DFT results

| Crystal | Symmetry | Functional | Formation energy [eV/atom] |
|---|---|---|---|
| ordered Sn0.5Ge0.25Si0.25 | P-4m2 | revTPSS | 0.09 |
| MgZn3Se3Te | Pmm2 | r²SCAN | -0.91 |
| Ba3ClF12ISr4 | P-6 | r²SCAN | -3.93 |
| FH2K2Rb | I4/mmm | HSE | -1.06 |